Calculated properties

Compound, Space group, Functional, Result
BaCrF8Sn2, P-1, r2SCAN+U+rVV10, shear modulus 19.6 GPa; Young's modulus 50.8 GPa; Poisson ratio 0.29; density 5.24 g/cm³; hydrostatic bulk modulus 39.3 GPa; universal anisotropy index 2.1
V4MoSb4, I4/m, r2SCAN meta-GGA, mean spins with what they induce (V) 1.25 μB